First-principles data

[r²SCAN+rVV10 with HSE06 band edges] monoclinic HgCdO₂(100)/trigonal CaZn₂As₂(0001) heterostructure: valence band offset (HgCdO₂ relative to CaZn₂As₂) = -1.98 eV, conduction band offset (HgCdO₂ relative to CaZn₂As₂) = -1.34 eV
[DFT-PBEsol] As1 La4 Te3 [R3̄m, #166], neutral Te vacancy defect (v_{Te}) (site 2 of 2), simulation box of 32 atoms: D(E) averaged from about 0.4 eV below to about 0.4 eV above EF = 0.620 states/eV per atom
[DFT-r2SCAN] B4 Ca2 Pt1 Rh4 [Fmmm, #69]: calculated band gap with SOC = 0.00 eV
[DFT-r2SCAN] V4WRh [C2/m]: V 3d electron count per atom (filled states) = 3.9, occupied V 3d band centre relative to EF = -1.94 eV, W 5d electron count per atom (filled states) = 5.1, occupied W 5d band centre relative to EF = -2.57 eV, Rh 4d electron count per atom (filled states) = 8.2, occupied Rh 4d band centre relative to EF = -3.77 eV
[DFT-r2SCAN] Mg1 Na1 O8 S2 [P3̄m1, #164]: formation energy per atom = -1.8 eV atom⁻¹
[r²SCAN shifted to the HSE06 gap] La1 N3 Ta1 [P2₁/c, #14]: calculated optical absorption onset relative to Eg = 0.39 eV, energy at which direct absorption first reaches 10 per micrometre = 2.39 eV, absorption coefficient at 589 nm from direct transitions = 4.1 per μm, ideal solar cell efficiency for a 0.5 μm thick absorber with direct absorption only = 20.0 %
[r²SCAN+rVV10] cubic PdCu₃(110)/monoclinic ScAl₃N₄(010) [wurtzite (11-20)] (remark: this method failed a lab check: work of separation): W_sep = 2.01 J m⁻²
[DFT-PBEsol] Ge8 Si1 Sn3 [P3m1, #156]: Hill-averaged shear modulus GH = 32.52 GPa, Young's modulus E in the Hill approximation = 82.55 GPa, elastic constant C11 = 103.1 GPa, elastic constant C12 = 43.55 GPa, elastic constant C13 = 28.56 GPa, elastic constant C33 = 130.0 GPa